1. Na2Tl3PuO6 in C2/m: r2SCAN energy above hull 47 meV/atom, cohesive energy 4.08 eV/atom, density 8.37 g/cm³, formation energy with spin-orbit coupling -1.705 eV/atom
2. C10H4N4S2 in #14: r2SCAN+rVV10 energy above hull 241 meV/atom, cohesive energy 5.47 eV/atom, density 1.80 g/cm³
3. K2TiHF7 in P21/m: r2SCAN energy above hull 0.0 meV/atom, cohesive energy 4.55 eV/atom, density 2.71 g/cm³
4. Cl2S2SmY in #25: r2SCAN+rVV10 (remark: 4f levels left out) energy above hull 47 meV/atom, density 3.83 g/cm³
5. Al4CaH2O12Si2 in #9: r2SCAN energy above hull 0.0 meV/atom, cohesive energy 6.04 eV/atom, density 3.08 g/cm³; vs experiment: density = 3 g/cm³ (margarite, specific gravity)
6. ScAuPb in F-43m: r2SCAN energy above hull 0.0 meV/atom, cohesive energy 4.08 eV/atom, density 10.49 g/cm³, formation energy with spin-orbit coupling -0.682 eV/atom
7. Ac2NiNpO8 in P-1: r2SCAN+U energy above hull 123 meV/atom, density 8.08 g/cm³
8. AsISrZn in #166: r2SCAN+rVV10 energy above hull 45 meV/atom, cohesive energy 3.23 eV/atom, density 5.00 g/cm³, formation energy with spin-orbit coupling -1.185 eV/atom
9. orthorhombic yttrium tungstate: r2SCAN energy above hull 17 meV/atom, cohesive energy 6.74 eV/atom, density 4.27 g/cm³, formation energy with spin-orbit coupling -2.840 eV/atom; vs experiment: density = 4.4 g/cm³, formation enthalpy = -4740 kJ/mol, or -2.89 eV/atom
10. Ba2KNpO5 in #71: r2SCAN energy above hull 41 meV/atom, cohesive energy 5.54 eV/atom, density 5.95 g/cm³, formation energy with spin-orbit coupling -2.949 eV/atom
11. Ba2GeAs2 in P21/c: r2SCAN+rVV10 energy above hull 0.0 meV/atom, cohesive energy 4.04 eV/atom, density 5.29 g/cm³
12. layered alpha-lithium aluminum oxide: r2SCAN energy above hull 0.0 meV/atom, cohesive energy 5.68 eV/atom, density 3.42 g/cm³; vs experiment: density = 3.41 g/cm³ (α)
13. ClCuH3O3Zn in #11: r2SCAN+U+rVV10 energy above hull 1 meV/atom, density 3.66 g/cm³
14. AgKS in #62: r2SCAN+rVV10 energy above hull 18 meV/atom, cohesive energy 3.16 eV/atom, density 3.25 g/cm³
15. C16H12Cl2HgN4O2 in #2: r2SCAN+rVV10 energy above hull 230 meV/atom, cohesive energy 5.04 eV/atom, density 2.36 g/cm³, formation energy with spin-orbit coupling -0.184 eV/atom
16. AuInSe2 in C2: r2SCAN+rVV10 energy above hull 64 meV/atom, cohesive energy 3.34 eV/atom, density 7.42 g/cm³, formation energy with spin-orbit coupling -0.364 eV/atom
17. ErNaO12P4 in #14: r2SCAN (remark: 4f levels left out) energy above hull 0.0 meV/atom, density 3.76 g/cm³
18. Al2As2Ba in #14: r2SCAN+rVV10 energy above hull 13 meV/atom, cohesive energy 4.03 eV/atom, density 4.39 g/cm³
19. Co5GaS8 in #216: r2SCAN energy above hull 20 meV/atom, cohesive energy 4.15 eV/atom, density 4.77 g/cm³
20. AtEuNiO6 in #149: r2SCAN+U energy above hull 46 meV/atom, density 7.09 g/cm³, formation energy with spin-orbit coupling -1.275 eV/atom
21. Cs2RbCd2F7 in I4/mmm: r2SCAN energy above hull 1 meV/atom, cohesive energy 3.62 eV/atom, density 5.06 g/cm³
22. NiO24P6Sn2Ti3 in #146: r2SCAN+U energy above hull 4 meV/atom, density 3.59 g/cm³, formation energy with spin-orbit coupling -2.558 eV/atom
23. Rb2CuPtO4 in Amm2: r2SCAN energy above hull 62 meV/atom, cohesive energy 3.84 eV/atom, density 4.96 g/cm³, formation energy with spin-orbit coupling -1.048 eV/atom
24. CsPbBiS3 in P21/m: r2SCAN+rVV10 energy above hull 0.0 meV/atom, cohesive energy 3.46 eV/atom, density 6.10 g/cm³, formation energy with spin-orbit coupling -0.757 eV/atom
25. AgOSeY in #129: r2SCAN energy above hull 25 meV/atom, cohesive energy 5.25 eV/atom, density 6.62 g/cm³
26. Ba4HfRu3O12 in R-3m: r2SCAN energy above hull 0.0 meV/atom, cohesive energy 5.83 eV/atom, density 7.25 g/cm³, formation energy with spin-orbit coupling -2.456 eV/atom
27. H6PdRa2 in #64: r2SCAN energy above hull 0.0 meV/atom, cohesive energy 2.85 eV/atom, density 6.58 g/cm³, formation energy with spin-orbit coupling -0.510 eV/atom
28. Lu2ZnSe4 in Fd-3m: r2SCAN+rVV10 energy above hull 29 meV/atom, cohesive energy 4.80 eV/atom, density 6.86 g/cm³
29. RbKCO3 in C2/c: r2SCAN energy above hull 0.0 meV/atom, cohesive energy 4.86 eV/atom, density 3.12 g/cm³
30. BaLi2S4Zr in #121: r2SCAN energy above hull 66 meV/atom, cohesive energy 4.68 eV/atom, density 3.18 g/cm³
31. (NH4)2HgCl4·H2O in Pbam: r2SCAN+rVV10 energy above hull 0.0 meV/atom, cohesive energy 3.11 eV/atom, density 3.01 g/cm³, formation energy with spin-orbit coupling -0.788 eV/atom
32. sodalite-type As3Be3ClLi4O12: r2SCAN energy above hull 0.0 meV/atom, cohesive energy 4.83 eV/atom, density 3.03 g/cm³